First-principles data

Crystal & Space group & System & experiment & Theory & Result \\
\hline
ScZrRuCu & P4mm & - & - & r²SCAN & unscreened plasma energy of free electrons 4.80 eV; least unscreened plasma energy over polarisations 4.60 eV; lowest plasmon 13.15 eV; sunlight absorbed by an opaque piece 46 %; daylight through a 10 nm film 25 %; width of hyperbolic range 0.00 eV \\
4H-silicon carbide & - & - & SiC (cubic, F-43m): smallest direct gap 6.0 eV (300 K) & LDA & calculated smallest direct gap 3.300 eV \\
Mn2Ge & I4/mmm & - & - & r2SCAN+SOC & spin magnetisation 0.72 T \\
Al3GaCo4 & Pmmm & (011) slab, outermost layer CoGa, subsurface CoAl & - & r²SCAN & work function 4.33 eV \\
Mn3NbHf2 & P4/mmm & - & - & PBEsol+DMFT & largest lasting moment of a d shell in the paramagnet 1.424 μB; largest instantaneous moment of a d shell 2.377 μB; mass enhancement of the quasiparticles 2.013 \\
orthorhombic Ni3B(001) on a cubic C(111) substrate, fit 3 & - & - & - & r2SCAN+rVV10 & shortest distance across 1.54 Å \\
PtNiTi2Ge2 & Pm & - & - & r²SCAN & energy above hull 23 meV/atom; cohesive energy 5.42 eV/atom; density 8.45 g/cm³; formation energy with spin-orbit coupling -0.838 eV/atom \\
ZrCaN2 & R-3m & - & - & r²SCAN & energy above hull 0.0 meV/atom; cohesive energy 6.10 eV/atom; density 4.98 g/cm³ \\